Within HISS+SOC, MgO6P2 in C2/m (with the lattice vectors of MgAs2O6) is found to have a calculated Eg (direct) of 7.848 eV.

a (001)-oriented RuSeTe surface in P213 (9.2 Å slab) was studied in LAK, where its calculated Eg (direct) equals 0.758 eV.